Calculated properties

cubic perovskite potassium trifluoroberyllate | DFT (r2SCAN) | unit-cell volume 49.90 Å³ | number of atoms in the cell 5
Rb3KCd2Pb2 (space group Pm) | WC | unit-cell volume 320.6 Å³ | number of atoms in the cell 8 | volume per atom 40.07 Å³
NbSi2Ti (space group Pmmm) | DFT (PBE) | unit-cell volume (4 atoms) 61.18 Å³
Co4Hf5Mo (space group P4/mmm) | DFT (r2SCAN) | unit-cell volume (Z = 1) 163.7 Å³
FeLa2O6Sc (space group P4/mmm) | SevenNet-0 (machine-learned potential) | unit-cell volume (10 atoms) 129.4 Å³
wurtzite CdSe (space group P63mc) | DFT (PBEsol) | unit-cell volume (4 atoms) 113.0 Å³
yttrium fluorosulfide (YSF) (space group Pnma) | DFT (r2SCAN) | unit-cell volume (Z = 4) 246.1 Å³
Gd3Ni6Si4P2 (space group Immm) | PBE+U | unit-cell volume 447.9 Å³ | number of atoms in the cell 30
Hf2OSn (space group Cc) | hybrid DFT (HSE06) | unit-cell volume 291.3 Å³ | number of atoms in the cell 16
strontium iodide (SrI2) (space group R-3m) | rVV10 | unit-cell volume (hexagonal axes, 18 atoms) 809.6 Å³
YMgCu4 (space group F-43m) | revTPSS | unit-cell volume 362.6 Å³ | number of formula units Z 4 | volume per atom 15.11 Å³
BMgO4Ti (space group Pmc21) | r²SCAN+U | unit-cell volume (Z = 4) 276.9 Å³ | volume per atom 9.890 Å³